r²SCAN+rVV10 with HSE06 band edges gives interstitial H in PtP2S6 [C2] (in the growth that favours it most) a formation energy with Fermi level in mid gap of 0.80 eV.
r²SCAN predicts that HgCu2SiSeTe3 [No. 8] ((100) biaxial strain, ε = +1%) has an energy relative to the unstrained cell of 1.784 meV/atom and a mean in-plane stress, positive in tension of 1.126 GPa.